DFT results

B1 Ga2 In1 Sb4 (P$\bar{4}$m2, #115) / r2SCAN meta-GGA / volume of the conventional unit cell (Z = 1) 219.6 Å³
Al4 Ba6 O15 Y2 (P2/c, #13) / r2SCAN meta-GGA / unit cell volume (Z = 2) 850.0 Å³
Ge1 Mg1 N4 Pb2 (C2, #5) / DFT (PBEsol) / unit cell volume 243.2 Å³ / number of atoms in the cell 16
Li1 Pt1 Ti4 (P4/mmm, #123) / PET-OMat-S (machine-learned potential) / unit cell volume 101.4 Å³ / number of atoms in the cell 6
anatase TiO$_{2}$ / GFN1-xTB (tight binding) / unit cell volume 122.1 Å³ / number of formula units Z 4 / volume per atom 10.17 Å³
Bi1 K1 La1 O6 Ta1 (P4mm, #99) / DFT (PBE) (remark: doubtful) / cell volume V 165.9 Å³ / number of atoms in the cell 10
Ir1 Sc1 Zr2 (Immm, #71) / r2SCAN meta-GGA / unit cell volume 162.8 Å³ / number of atoms in the cell 8
VCo3 (Pm-3m) / MEAM (force field) / unit-cell volume 44.78 Å³ / number of formula units Z 1